DFT results

[r2SCAN meta-GGA] SrCu3Au2 (space group P6/mmm): size of the Cu NMR quadrupolar coupling CQ = 28.9 MHz, max. NQR freq. (Cu) = 14.7 MHz
[r2SCAN meta-GGA] TiNiPtGa (space group I-4m2): size of the Ni NMR quadrupolar coupling CQ = 16.8 MHz, max. NQR freq. (Ni) = 8.39 MHz, Ga-site Vzz = 4.15 ×10²¹ V/m², asymmetry parameter η of the Ga EFG tensor = 0.00, size of the Ga NMR quadrupolar coupling CQ = 17.2 MHz, max. NQR freq. (Ga) = 8.58 MHz
[r²SCAN+rVV10] CsGaAl2Cl8 (space group R-3): size of the Ga NMR quadrupolar coupling CQ = 0.197 MHz, max. NQR freq. (Ga) = 0.099 MHz, Al-site Vzz = -0.089 ×10²¹ V/m², asymmetry parameter η of the Al EFG tensor = 0.00, size of the Al NMR quadrupolar coupling CQ = 0.317 MHz, max. NQR freq. (Al) = 0.095 MHz
[r²SCAN+rVV10] Cs2MoOS3 (space group Pnma): size of the O NMR quadrupolar coupling CQ = 0.091 MHz, max. NQR freq. (O) = 0.026 MHz
[r2SCAN meta-GGA] CaAuIn2 (space group Cmcm): size of the In NMR quadrupolar coupling CQ = 101 MHz, max. NQR freq. (In) = 16.4 MHz
[r2SCAN meta-GGA] ZnGaON (space group Pmc21): size of the Ga NMR quadrupolar coupling CQ = 44.2 MHz, max. NQR freq. (Ga) = 22.7 MHz, O-site Vzz = -3.26 ×10²¹ V/m², asymmetry parameter η of the O EFG tensor = 0.68, size of the O NMR quadrupolar coupling CQ = 2.02 MHz, max. NQR freq. (O) = 0.563 MHz
[r2SCAN meta-GGA] Mg4Pt3Zn (space group I4/mmm): size of the Zn NMR quadrupolar coupling CQ = 11.2 MHz, max. NQR freq. (Zn) = 3.36 MHz
[r2SCAN meta-GGA] MgCuGa (space group Pnma): size of the Cu NMR quadrupolar coupling CQ = 15.8 MHz, max. NQR freq. (Cu) = 8.28 MHz, Ga-site Vzz = -4.15 ×10²¹ V/m², asymmetry parameter η of the Ga EFG tensor = 0.25, size of the Ga NMR quadrupolar coupling CQ = 17.2 MHz, max. NQR freq. (Ga) = 8.67 MHz